{"formula": "SiAs2O4F2", "sg": "P-1", "xc": "DFT-PBE", "magnetic moment [μB/formula unit]": 0.00}
{"formula": "Zr2NbIn intermetallic", "sg": "P4/mmm, no. 123", "xc": "r2SCAN+rVV10", "net magnetic moment [μB/formula unit]": 0.00}
{"formula": "LaPdZn intermetallic", "sg": "Pnma, no. 62", "xc": "DFT-r2SCAN", "net moment per formula unit [μB]": 0.00}
{"formula": "niobium chromium manganese silicide (Nb3CrMn2Si3)", "sg": "Amm2, no. 38", "xc": "DFT-r2SCAN", "magnetic moment [μB per formula unit]": 0.00}
{"formula": "Cs2AgV2O7", "sg": "Imm2", "xc": "DFT-r2SCAN", "net magnetic moment [μB/formula unit]": 0.00}
{"formula": "hafnium osmium germanide (Hf5OsGe3)", "sg": "P63/mcm, no. 193", "xc": "DFT-PBEsol", "total spin moment [μB/formula unit]": 0.00}
{"formula": "VFeCoIn", "sg": "F-43m", "xc": "DFT (LDA)", "remark": "not the ground state", "net moment [μB/formula unit]": 0.94}
{"formula": "La2ScSn", "sg": "P4/mmm", "xc": "DFT-r2SCAN", "net moment per formula unit [μB]": 0.00}